Calculated properties

r2SCAN+rVV10 predicts that Ag4HgGe2S7 (space group Cc) has a volume of the conventional unit cell (56 atoms) of 1243 Å³.

DFT-PBEsol predicts that hexagonal La2O3 (space group P-3m1) has a conventional cell volume of 80.04 Å³ and a number of atoms in the cell of 5.

PET-OMat-S (machine-learned potential) gives C40 NbSi2 a volume of the conventional unit cell of 133.3 Å³ and a number of atoms in the cell of 9.

DFT-r2SCAN gives Sc4Ni2InGe4 (space group C2/m) a cell volume V (Z = 2) of 380.4 Å³.

DFT (LDA) predicts that ScAlInGaO6 (space group R3) has a unit cell volume (hexagonal axes, Z = 3) of 307.9 Å³.

WC gives HfCo2B2 (space group I4/mmm) a unit-cell volume of 99.72 Å³ and a number of atoms in the cell of 10.

DFT-r2SCAN predicts that SrHfS3 (space group P21/m) has a unit-cell volume of 239.8 Å³ and a number of formula units Z of 2.

DFT-PBEsol gives La2Ir2Cu (space group Immm) a cell volume V of 207.0 Å³, a number of formula units Z of 2 and a volume per atom of 20.70 Å³.

DFT-r2SCAN predicts that Sc3IrC4 (space group Immm) has a cell volume (Z = 2) of 186.2 Å³.

SevenNet-0+D3(BJ) (machine-learned potential) gives LuAl2N3 (space group Imm2) a cell volume (12 atoms) of 146.4 Å³.

HISS gives Sr2CaMoO6 (space group C2/m) a volume of the conventional unit cell of 272.0 Å³ and a number of atoms in the cell of 20.

r2SCAN+rVV10 gives Mg3InN (space group Pm-3m) a cell volume of 82.25 Å³ and a number of formula units Z of 1.

r2SCAN+rVV10 gives Ge2Te3 (space group P-1) a unit cell volume of 347.3 Å³ and a number of atoms in the cell of 10.

DFT-r2SCAN predicts that BaCo2P2 (space group P3221) has a unit cell volume of 261.6 Å³ and a number of atoms in the cell of 15.

HSE06+D3 predicts that AgBe2GaTe4 (space group I-42m) has a unit cell volume of 400.2 Å³ and a number of formula units Z of 2.

DFT-r2SCAN gives VTa3C3Si (space group R3m) a volume of the unit cell (hexagonal axes, 24 atoms) of 288.3 Å³ and a volume per atom of 12.01 Å³.

rev-vdW-DF2 predicts that VWAl (space group P3m1) has a unit-cell volume of 43.94 Å³ and a number of formula units Z of 1.

DFT-PBEsol predicts that C40 WSi2 has a unit cell volume of 120.2 Å³, a number of formula units Z of 3 and a volume per atom of 13.36 Å³.

r2SCAN+U predicts that Ti21W2O48 (space group Amm2) has a cell volume of 1525 Å³ and a number of formula units Z of 2.

DFT-r2SCAN gives TaVNi6 (space group Cmmm) a volume of the unit cell (Z = 2) of 183.3 Å³ and a volume per atom of 11.46 Å³.

DFT-PBE predicts that Cd5HgSe6 (space group P3m1) has a volume of the conventional unit cell of 364.4 Å³, a number of formula units Z of 1 and a volume per atom of 30.37 Å³.

Stillinger-Weber (force field) gives Cd2SeS (space group P3m1) a cell volume V of 104.9 Å³ and a number of formula units Z of 1.

PET-OMAD-S (machine-learned potential) predicts that La2Ga2AlAs5 (space group I-4m2) has a unit cell volume of 563.1 Å³, a number of atoms in the cell of 20 and a volume per atom of 28.16 Å³.

DFT-r2SCAN predicts that LiBF4 (space group P3121) has a conventional cell volume (18 atoms) of 219.1 Å³.